Simulation summary

inverse spinel Fe2NiO4 (Imma, No. 74) | DFT-r2SCAN | conventional cell volume (28 atoms) 286.2 Å³
SnSSe (P21/m, No. 11) | PBE+D3(BJ) | conventional cell volume 143.9 Å³ | number of formula units Z 2
Ag6AsPSe8 (Pm, No. 6) | DFT-PBEsol | conventional cell volume 379.8 Å³ | number of atoms in the cell 16 | volume per atom 23.74 Å³
wurtzite SiC | DFT-r2SCAN | conventional cell volume 41.35 Å³ | number of formula units Z 2
K2Bi2Ti3O10 (Aea2) | r²SCAN+rVV10 | conventional cell volume 895.6 Å³ | number of formula units Z 4
Sn4Na3S8 (C2/m, No. 12) | r²SCAN+rVV10 | conventional cell volume (Z = 2) 667.8 Å³
Cu4TlTe4 (C2/m, No. 12) | r²SCAN+rVV10 | conventional cell volume 463.1 Å³ | number of atoms in the cell 18
Ca4AlP (P2/c) | DFT-r2SCAN | conventional cell volume (Z = 2) 402.1 Å³ | volume per atom 33.51 Å³